Calculated properties

formula & symmetry & case & theory & result \\
\hline
r-BN & R3m & temperature: 300, bands: hse06, carriers: holes, doping: 19 & strained cells' levels (r2SCAN, without spin-orbit coupling) & hole deformation potential 2.6 eV \\
CaB2H8 & Fddd & - & HSE06 & calculated band gap 4.38 eV \\